Calculated properties

With r2SCAN+rVV10 with HSE06 band edges, we obtain for F on Se's site in Sr2GeSe4 in Ama2 (site 4b at 0.25 0.08 0.81, in the growth that favours it most) (remark: further charges may be stable) a defect formation enthalpy with the Fermi energy at midgap of 1.12 eV.

Calculations on Sn-site As in tetragonal Nb2NiRuSn2 in I-42d, no. 122 (optimal growth conditions for forming the defect) with r2SCAN with HSE06 band edges (remark: further charges may be stable) yield a defect formation enthalpy with the Fermi energy at midgap of 0.23 eV.

With r2SCAN with HSE06 band edges, we obtain for Ca-site Ho in pectolite (NaCa2Si3O8(OH)) (2i site at (0.36, 0.42, 0.15), under the growth conditions most favorable for the defect) (remark: further charges may be stable) a defect formation enthalpy with the Fermi energy at midgap of 0.31 eV.

Calculations on S-site F in triclinic Tl2SiS3 in P-1, no. 2 (2i site at (0.3, 0.75, 0.6), under the growth conditions most favorable for the defect) with r2SCAN+rVV10 with HSE06 band edges yield a defect formation enthalpy with the Fermi energy at midgap of 0.40 eV.

With r2SCAN with HSE06 band edges, we obtain for C-site Cl in 4H-SiC (Wyckoff 2b, x = 1/3, y = 2/3, z = 0.44, at the chemical potential limit most favourable to the defect) a defect formation enthalpy with the Fermi energy at midgap of 6.04 eV.

With r2SCAN with HSE06 band edges, we obtain for a Cu vacancy in monoclinic AgCuGeSe3 in Cc, no. 9 (optimal growth conditions for forming the defect) a defect formation enthalpy with the Fermi energy at midgap of 0.39 eV.

With r2SCAN with HSE06 band edges, we obtain for Li on Zn's site in Ca2CuZn2P3 in P63/mmc (in the growth that favours it most) (remark: Its formation energy is below zero at every Fermi level, so either the crystal takes up this defect in bulk, or a competing phase that would limit it isn't listed) a defect formation enthalpy with the Fermi energy at midgap of -0.79 eV.

Calculations on Br-site Se in orthorhombic SrThBr6 in Pmma, no. 51 (4i site at (0.07, 0, 0.86), under the growth conditions most favorable for the defect) with r2SCAN+rVV10 with HSE06 band edges yield a defect formation enthalpy with the Fermi energy at midgap of 0.59 eV.

With r2SCAN with HSE06 band edges, we obtain for La on Ca's site in Ca2Hf7O16 in R-3 (in the growth that favours it most) a defect formation enthalpy with the Fermi energy at midgap of -1.49 eV.

Calculations on interstitial vanadium in monoclinic V2Te2O9 in P21/c, no. 14 (optimal growth conditions for forming the defect) with r2SCAN with HSE06 band edges (remark: further charges may be stable) yield a defect formation enthalpy with the Fermi energy at midgap of 0.46 eV.

With r2SCAN with HSE06 band edges, we obtain for Ti on Al's site in zinc-blende AlP in F-43m (in the growth that favours it most) a defect formation enthalpy with the Fermi energy at midgap of 1.84 eV.

Calculations on Ga-site Si in monoclinic CuBeGaSe3 in Cm, no. 8 (optimal growth conditions for forming the defect) with r2SCAN with HSE06 band edges (remark: further charges may be stable) yield a defect formation enthalpy with the Fermi energy at midgap of 1.08 eV.

Calculations on Co on Mg's site in Ba2MgAs2 in Cmc21 (in the growth that favours it most) with r2SCAN+rVV10 with HSE06 band edges yield a defect formation enthalpy with the Fermi energy at midgap of 1.23 eV.

Calculations on the H interstitial in rhombohedral ThNF in R-3m, no. 166 (optimal growth conditions for forming the defect) with r2SCAN with HSE06 band edges (remark: further charges may be stable) yield a defect formation enthalpy with the Fermi energy at midgap of 1.29 eV.

With r2SCAN with HSE06 band edges, we obtain for an O vacancy in monoclinic BaSn2O3 in C2/c, no. 15 (4e site at (0, 0.63, 0.25), most favorable growth conditions for the defect) (remark: further charges may be stable) a defect formation enthalpy with the Fermi energy at midgap of 0.72 eV.

Calculations on N-site Si in cubic Cu3N (equilibrated with the crystal's decomposition phases) with r2SCAN with HSE06 band edges yield a defect formation enthalpy with the Fermi energy at midgap of 3.90 eV.